Simulation summary

DFT (r2SCAN) gives N replacing O (next to 1 Mg and 4 Zn) in Mg2ZnO3 (space group P-3m1) (doped with 4.17% nitrogen) a net spin moment of the cell of 1 μB and a largest spin moment on one atom of 0.506 μB.